DFT results

formula, space group, system, functional, remark, total magnetic moment per atom [Bohr magnetons per atom]
Co5Ir, C2/m, -, PBEsol+SOC, -, 1.3
La2Pd4Al3, Cmce, -, DFT-PBEsol, -, 0.0
LaCoB, P4/nmm, -, r2SCAN+rVV10, -, 0.1
Pr2Fe2O3Se2, I4/mmm, -, HISS, -, 1.3
Na6CuF8, I4/mmm, -, DFT-r2SCAN, -, 0.1
NbW2Co4, I4mm, -, WC, -, 0.7
Pd3BH, R-3c, -, DFT-r2SCAN, -, 0.0
Co2P3O10, P-1, -, r2SCAN+U, -, 0.0
Y6AlSb2, P-62m, -, r2SCAN+rVV10, -, 0.7
Am4O3Br4, Pmm2, -, r2SCAN+rVV10, -, 2.4
TiV, P2_1/m, -, DFT-r2SCAN, -, 0.0
CrBiO4, C2/c, -, r2SCAN+rVV10, -, 0.2
SrMoF6, I4/m, -1% uniaxial strain along [110], DFT-r2SCAN, -, 0.2
CaCoRu2B2, Cmmm, -, DFT-r2SCAN, the magnetic order is undecided, 0.3
Ni5Au, P4/mmm, -, DFT-r2SCAN, -, 0.6
Ga7RhO11F2, C2/m, -, r2SCAN+rVV10, -, 0.0